When La$_3$ONSe$_2$ (C2/m) (temp. 600 K) is calculated with r2SCAN, the median free path (heat carriers) is 9.1 nm, the median speed (heat carriers) is 2.1 km/s and the median lifetime (heat carriers) is 4.3 ps.